DFT (PBEsol) predicts that trigonal TaMoCN (P3m1, trigonal) has a volume of 10.5 A^3/atom.
r2SCAN+rVV10 predicts that Cu2MgO4 (R-3m) has a calculated smallest valence-to-conduction band separation at the same k-point of 1.32 eV.
PBEsol, Reuss's bound at 300 K predicts that triclinic Y6NiI10 (P-1, triclinic) has a Reuss lower bound on the bulk modulus at T = 300 K from GGA-PBEsol of 14 GPa.
DFT (PBE) gives hexagonal La3AgSiS7 (P63, hexagonal) (-1% (0001) biaxial strain) a strain energy of 1.556 meV per atom and an average in-plane stress (σ_xx + σ_yy)/2 (tensile > 0) of -1.012 GPa.
DFT (r2SCAN) predicts that monoclinic Sn (C2/m, monoclinic) has a theoretical density of 5.36 g/cm^3, a cohesive energy (E_coh) of 3.19 eV atom⁻¹ and a D(E_F) of 0.024 per eV per atom. Measurements on Sn (I41/amd) find a cohesive energy of 303 kJ/mol, or 3.14 eV per atom (atomisation enthalpy). Measurements on Sn (β, tetragonal, I41/amd) find a density of 7.265 g/cm³ (293 K).
r2SCAN+rVV10 gives orthorhombic CsNi8Bi8 (Cmmm, orthorhombic) a magnetic moment per atom of 0.00 μ_B/atom.
DFT (PBEsol) predicts that hexagonal LiGaSb (P63mc, hexagonal) (at the lattice parameters of LiGaGe) has a (ρλ)_c of 9.423 10⁻¹⁶ Ω m².
full matrix elements in PBEsol, on HSE06's bands predicts that rosiaite-type CaSb2O6 (carriers: electrons) has a mobility of electrons from a full-matrix-element calculation of 92 cm2/V·s.
DFT (PBE) predicts that tetragonal Ga2AlSbAs2 (I-4m2, tetragonal) has a formation energy per atom of -0.31 eV atom⁻¹.
hybrid DFT (HSE06) predicts that tetragonal ZnSnSb2 (I-42d, tetragonal) has a magnetic moment per atom of 0.00 μ_B/atom.
DFT (r2SCAN) gives cubic Li2InSi (F-43m, cubic) a formation energy per atom of -0.04 eV atom⁻¹.
DFT (PBE) predicts that trigonal SrAl2Si2 (P-3m1, trigonal) has a volume of 22.7 A^3/atom.